Simulation summary

Ca$_2$YbCu$_2$O$_4$Br$_2$ in #139; r²SCAN+rVV10; calculated electronic band gap E$_g$ with SOC included: 0.00 eV
AuTl$_5$Sb$_2$ in #166; hybrid DFT (HSE06); calculated electronic band gap E$_g$ with SOC included: 0.00 eV
Zr$_2$FeIr in #225; DFT (r2SCAN); calculated electronic band gap E$_g$ with SOC included: 0.00 eV
Si$_{2.667}$Ge$_{0.333}$N$_4$ in #176, random solid solution; hybrid DFT (HSE06); calculated electronic band gap E$_g$ with SOC included: 5.63 eV; calculated smallest direct band-gap energy E$_g$,dir: 5.83 eV